Task: estimate the DFT (r2SCAN) result for triclinic CaF7P in P-1 (at 300 K).
Answer: third-order force as a percentage of the second-order force for classical thermal displacements 13

Task: estimate the DFT (r2SCAN) result for hexagonal AsCrRh in P-62m.
Answer: Re εr at 633 nm wavelength 5.5 and imaginary permittivity ε″ at 633 nm 20

Q: What does DFT (r2SCAN) give for SrCaNi4Si2 in P-6m2?
A: The EFG Vzz (Sr) is -10.9 ×10²¹ V/m², the Sr quadrupolar asymmetry parameter ηQ is 0.00, the magnitude of the Sr quadrupole coupling constant is 80.2 MHz, the maximum strontium nuclear quadrupole resonance (NQR) frequency is 13.4 MHz, the EFG Vzz (Ca) is -3.79 ×10²¹ V/m² and the Ca quadrupolar asymmetry parameter ηQ is 0.00.

Q: What does DFT (r2SCAN) give for triclinic EuNbO6PrSr in P-1?
A: The V/N is 14.8 Å3/atom.

Q: What does DFT (PBEsol) give for triclinic Au4MgPd7 in P-1?
A: The formation enthalpy is -0.23 eV per atom.

Task: estimate the DFT (r2SCAN) result for orthorhombic trimanganese carbide in Pnma.
Answer: root mean square displacement (RMSD) of Mn along the crystallographic a axis at 298 K 0.067 Å, RMS atomic displacement (Mn, b axis, 298 K) 0.072 Å, rms thermal displacement of Mn atoms parallel to c at 298 K 0.070 Å, root mean square displacement (RMSD) of C along the crystallographic a axis at 298 K 0.066 Å, RMS atomic displacement (C, b axis, 298 K) 0.103 Å and rms thermal displacement of C atoms parallel to c at 298 K 0.081 Å

Q: What does DFT (r2SCAN) give for orthorhombic Au2In4Pr in Pnma?
A: The free-carrier plasma energy without interband screening is 3.23 eV, the minimum Drude plasma frequency over polarization directions is 2.52 eV, the energy of the lowest plasmon mode is 11.71 eV, the Q_LSP (−ε′/ε″) at 633 nm is 0.06, the solar absorptance αs (opaque) is 36 % and the VLT (10 nm film) is 13 %.

Q: What does r2SCAN and r2SCAN+rVV10 give for monoclinic Ge2Se4Si in P2_1/c?
A: The high-frequency dielectric constant is 8.06, the ionic dielectric constant is 13.3, the index of refraction is 2.84, the double refraction is 0.497, the below-bandgap Fresnel reflectance is 0.229 and the electronic part of the polarisability (αel) is 30.2 Å³ per formula unit.

Task: estimate the DFT (r2SCAN) result for cubic AlGeV6 in Pm-3 (remark: the magnetic order is undecided).
Answer: maximum local moment m_max 0.29 Bohr magnetons, magnetisation μ0M 0.26 T, absolute DOS spin polarization at EF 25 % and FM stabilisation energy against the most favourable competing order 0.0 meV per magnetic atom

Task: estimate the r2SCAN + spin-orbit coupling result for orthorhombic Fe3Ga4Hf2 in Fmmm.
Answer: m_orb(Hf) for M ∥ c -0.020 Bohr magnetons

Task: estimate the hybrid DFT (HSE06) result for Ga2BiAs in P-4m2 (remark: doubtful: it includes the strain energy of another functional's geometry).
Answer: formation enthalpy -0.19 eV per atom

Q: What does r2SCAN+rVV10 give for monoclinic Au2BaBiSn in P2_1/m?
A: The EFG Vzz (Bi) is -42.5 ×10²¹ V/m², the Bi quadrupolar asymmetry parameter ηQ is 0.06, the magnitude of the Bi quadrupole coupling constant is 433 MHz and the maximum bismuth nuclear quadrupole resonance (NQR) frequency is 72.2 MHz.